Computed values

crystal; space group; functional; Θ_CW [K]
TlGdSe2; R-3m; r²SCAN+rVV10; -17
CoNi3As2; Ibam; r²SCAN; 6.5
ZnMo2O4; Fd-3m; r²SCAN; -1860
RhAs2O6; C2/m; r²SCAN; -29